| Formula | Space group | System | Functional | Remark | Dissolution energy of the dopant [eV] | Enthalpy of solution of the dopant at saturation [eV] | Volume change per dopant atom [Å^3] | Binding energy E_bind between a dopant atom and a vacancy [eV] |
|---|---|---|---|---|---|---|---|---|
| TaNi15Si24 | No. 156 | dilute Ta impurity | r²SCAN | with the Ta on Si | 0.41 | 1.63 | 5.8 | 0.03 |